With r2SCAN+rVV10, we obtain for PtAu2F8 (P-1) an energy above the convex hull of 46 meV/atom, a cohesive energy E_c of 3.09 eV/atom, a ρ of 8.12 g/cm3 and a formation energy per atom including spin-orbit coupling of -1.218 eV/atom. Calculations on βII-ZnLi2SiO4 with r2SCAN shifted to the HSE06 gap yield an energy at which direct absorption first reaches 1 per micrometre of 6.29 eV, a calculated excess of the optical onset over the energy gap of 0.41 eV, an energy at which direct absorption first reaches 10 per micrometre of 6.81 eV, a direct absorption coefficient at 589 nm of 0.00 per μm and a limiting efficiency of a 0.5-micrometre-thick solar cell based on the direct absorption spectrum of 0.0 %. Calculations on the (13-1) face of AlMnSi (#15) (spin-unpolarized) with r²SCAN yield a specific surface energy of 2.01 J/m². Calculations on N on S's site in KNdS2 (R-3m) with r2SCAN+rVV10 with HSE06 band edges (remark: further charges may be stable; 4f levels left out) yield a charge-state transition level (2+/0) referenced to the VBM of 0.90 eV, a charge-state transition level (2+/0) under the CBM of 2.23 eV, an acceptor ionization energy (0/1-) of 0.94 eV and a charge-state transition level (0/1-) under the CBM of 2.19 eV. Calculations on BiPd3 (#51) with r²SCAN yield a spectral reflectance R(λ) at 450 nm of 54 %, a spectral reflectance R(λ) at 550 nm of 60 %, a spectral reflectance R(λ) at 633 nm of 62 % and a spectral reflectance R(λ) at 650 nm of 62 %. With HSE06, we obtain for the (001) face of C10H8N6Se2Zn (#64) (Se termination above C, N (out of C2N3) and Zn, from the bulk band edges) a surface ionization potential (IP) of 7.85 eV. With r²SCAN, we obtain for Ba4InO (I41/a) a ρ of 4.23 g/cm3. Calculations on In5AlGa2PAs7 (Pm) (-4.5% biaxial strain in the (100) plane) with PET-MAD-S 1.6 (machine-learned potential) yield a volume of 24.4 A^3/atom. Calculations on ScNi2Al (P63/mmc) with HSE06 yield a calculated VBM–CBM gap of 0.00 eV. With r²SCAN, we obtain for SnZnK2O4 (#82) an energy above the convex hull of 26 meV/atom, a cohesive energy E_c of 3.94 eV/atom, a ρ of 4.10 g/cm3 and a formation energy per atom including spin-orbit coupling of -1.717 eV/atom. Calculations on Th3BiTe2 (#123) (spin-orbit: if heavy) with the Boltzmann equation for a metal (r2SCAN, scaled by Ziman's formula, with PBEsol's spin-orbit correction) yield a phonon-limited resistivity at 77 K from the Ziman formula (r2SCAN, including any spin-orbit correction) of 5.79 uOhm cm. Calculations on Ni3YAs2 (#164) with r²SCAN yield an Y 4d PDOS at E_F (states/eV/Y atom) of 0.59, a Ni 3d PDOS at E_F (states/eV/Ni atom) of 0.62, an As 4s PDOS at E_F (states/eV/As atom) of 0.030 and an As 4p PDOS at E_F (states/eV/As atom) of 0.27. Calculations on TaCoRh (P63/mmc) with r²SCAN yield a C_abs/V of a small sphere in water (400–700 nm) of 8.7 μm²/μm³ and a C_abs/V of a small sphere in water (700–1350 nm) of 3.3 μm²/μm³. Calculations on holes in SiTe (Cmc21) with HSE06 + SOC yield a thermopower at 900 K for a doping level of 1e+18 cm⁻³ of 336 μV/K, a thermopower at 900 K for a doping level of 1e+19 cm⁻³ of 525 μV/K, a thermopower at 900 K for a doping level of 1e+20 cm⁻³ of 336 μV/K and a thermopower at 900 K for a doping level of 1e+21 cm⁻³ of 150 μV/K. With MACE-MPA-0+D3(BJ) (machine-learned potential), we obtain for Ga4In2Te3S3 (#8) (+2.25% [010]/[001] shear strain) an E(ε) − E(0) of 0.290 meV/atom and a τ_shear of 0.154 GPa. Calculations on C16H18ClNO2S (#2) with r2SCAN+rVV10 yield an energy above the convex hull of 233 meV/atom, a cohesive energy E_c of 4.75 eV/atom and a ρ of 1.44 g/cm3.